DFT results

At the PBEsol+DMFT at 600 K with U = 5 eV and a fixed double counting, paramagnetic, with an assumed rate for phonons level, CoPt3 (Cmmm) (u: 5.0, double counting: fixed, bands: pbesol, kelvin: 600) shows a paramagnetic-state electrical resistivity at 600 K from dynamical mean-field theory of 29 μΩ cm and a paramagnetic-state thermoelectric power at 600 K from dynamical mean-field theory of -8 μV K⁻¹.